{"formula": "MnFeCo3Ni3", "sg": "Cccm", "xc": "PBEsol", "unit-cell volume (32 atoms) [Å³]": 338.7}
{"formula": "AgCu₂In intermetallic", "sg": "P4/mmm, no. 123", "xc": "LDA", "unit-cell volume [Å³]": 58.70, "number of formula units Z": 1, "volume per atom [Å³]": 14.68}
{"formula": "CdAs2", "sg": "I4122", "xc": "r2SCAN+rVV10", "unit-cell volume [Å³]": 298.8, "number of atoms in the cell": 12}
{"formula": "calcium molybdenum oxide Ca₂MoO₅", "sg": "C2, no. 5", "xc": "r²SCAN", "unit-cell volume [Å³]": 240.2, "number of atoms in the cell": 16}
{"formula": "cadmium mercury selenide Cd₂HgSe₃", "sg": "I4̄m2, no. 119", "xc": "Stillinger-Weber (force field)", "unit-cell volume [Å³]": 334.0, "number of atoms in the cell": 12}
{"formula": "MgAg₂GeO₄", "sg": "Pc, no. 7", "xc": "r²SCAN", "unit-cell volume (16 atoms) [Å³]": 220.5, "volume per atom [Å³]": 13.78}
{"formula": "strontium vanadium oxide Sr₅V₆O₁₈", "sg": "Pc, no. 7", "xc": "r²SCAN", "unit-cell volume [Å³]": 828.8, "number of atoms in the cell": 58}
{"formula": "magnesium copper silicide Mg₂Cu₃Si", "sg": "R3̄m, no. 166", "xc": "r²SCAN", "unit-cell volume (hexagonal axes) [Å³]": 251.1, "number of formula units Z": 3}
{"formula": "thallium barium rhenium oxide TlBa₂ReO₆", "sg": "I4/m, no. 87", "xc": "r²SCAN", "unit-cell volume (Z = 10) [Å³]": 1651}
{"formula": "Pb2CGe", "sg": "P3m1", "xc": "PBEsol", "unit-cell volume (Z = 4) [Å³]": 390.4}
{"formula": "LaAlO3", "sg": "P-1", "xc": "r2SCANh", "unit-cell volume (10 atoms) [Å³]": 134.7, "volume per atom [Å³]": 13.47}
{"formula": "YS2", "sg": "P21/c", "xc": "r2SCAN+rVV10", "unit-cell volume [Å³]": 239.6, "number of atoms in the cell": 12, "volume per atom [Å³]": 19.97}
{"formula": "titanium indium fluoride TiInF₆", "sg": "R3̄m, no. 166", "xc": "HSE06", "unit-cell volume (hexagonal axes) [Å³]": 304.9, "number of formula units Z": 3, "volume per atom [Å³]": 12.70}
{"formula": "wurtzite CdS", "sg": "P63mc", "xc": "optB86b-vdW", "unit-cell volume [Å³]": 102.0, "number of atoms in the cell": 4}
{"formula": "monoclinic niobium(IV) telluride", "sg": "C2/m, no. 12", "xc": "r2SCAN+rVV10", "unit-cell volume [Å³]": 479.5, "number of formula units Z": 6, "volume per atom [Å³]": 26.64}
{"formula": "lithium strontium palladium hydride LiSr₄Pd₃H₁₂", "sg": "P4/mmm, no. 123", "xc": "r²SCAN", "unit-cell volume [Å³]": 224.0, "number of atoms in the cell": 20, "volume per atom [Å³]": 11.20}
{"formula": "strontium digallide", "sg": "I4₁/amd, no. 141", "xc": "PBE", "unit-cell volume [Å³]": 309.6, "number of formula units Z": 4}
{"formula": "lithium copper fluoride Li₃CuF₆", "sg": "R3, no. 146", "xc": "HSE06", "unit-cell volume (hexagonal axes, 30 atoms) [Å³]": 290.7}
{"formula": "rubidium chlorate", "sg": "P2₁3, no. 198", "xc": "PBE", "unit-cell volume (Z = 4) [Å³]": 447.4}
{"formula": "Zr₁₂Li₃O₈N₈", "sg": "R3̄m, no. 166", "xc": "r²SCAN", "unit-cell volume (hexagonal axes, Z = 3) [Å³]": 1106}
{"formula": "CuNaK₂F₆ elpasolite", "xc": "SevenNet-0 (machine-learned potential)", "unit-cell volume [Å³]": 587.8, "number of atoms in the cell": 40}
{"formula": "hafnium metal", "sg": "Ibam, no. 72", "xc": "r²SCAN", "unit-cell volume [Å³]": 268.5, "number of atoms in the cell": 12}
{"formula": "magnesium titanium vanadium nitride Mg₄Ti₃VN₈", "sg": "P6₃/mmc, no. 194", "xc": "r²SCAN", "unit-cell volume [Å³]": 307.8, "number of formula units Z": 2}
{"formula": "SnCsIF₂", "sg": "Pm, no. 6", "xc": "r2SCAN+rVV10", "unit-cell volume [Å³]": 159.8, "number of formula units Z": 1, "volume per atom [Å³]": 31.97}
{"formula": "ordered Mg₀.₅Zn₀.₅HfN₂", "sg": "Pm, no. 6", "xc": "r²SCAN", "unit-cell volume [Å³]": 97.84, "number of atoms in the cell": 8}
{"formula": "NiGa2Se4", "sg": "P-3m1", "xc": "r2SCAN+rVV10", "unit-cell volume [Å³]": 157.6, "number of formula units Z": 1}
{"formula": "cesium copper gallium chloride Cs₂CuGaCl₆", "sg": "Fm3̄m, no. 225", "xc": "r2SCAN+rVV10", "unit-cell volume (Z = 4) [Å³]": 977.2, "volume per atom [Å³]": 24.43}
{"formula": "thallium vanadium oxide Tl₅V₃O₁₂", "sg": "C2/c, no. 15", "xc": "r2SCAN+U", "unit-cell volume (80 atoms) [Å³]": 1273, "volume per atom [Å³]": 15.91}
{"formula": "ordered Ge₀.₃₇₅Si₀.₆₂₅", "sg": "R3m, no. 160", "xc": "PBEsol", "unit-cell volume (hexagonal axes, 24 atoms) [Å³]": 502.6}
{"formula": "LiTlZrBr6", "sg": "P-31c", "xc": "r2SCAN+rVV10", "unit-cell volume (Z = 2) [Å³]": 577.6, "volume per atom [Å³]": 32.09}
{"formula": "antimony telluride iodide", "sg": "C2/m, no. 12", "xc": "PBEsol", "unit-cell volume (12 atoms) [Å³]": 412.6}
{"formula": "B₆AlPSb₆", "sg": "Imm2, no. 44", "xc": "PBEsol", "unit-cell volume [Å³]": 508.6, "number of atoms in the cell": 28, "volume per atom [Å³]": 18.17}